GW (G₀W₀@r²SCAN) run on Ba3P4 in Fdd2 finished: calculated least direct gap = 1.29 eV, quasiparticle weight at valence top = 0.75, quasiparticle weight at conduction bottom = 0.76, calculated band gap with spin-orbit coupling = 1.29 eV, calculated least direct gap with spin-orbit coupling = 1.29 eV